First-principles data

r²SCAN+rVV10 predicts that a RbBr(100)/BaMg2Bi2(10-11) junction has an ideal work of separation (W_sep) of 0.384 J/m2, a shortest film–substrate distance of 2.84 Å and an interface dipole of -1.51 eV.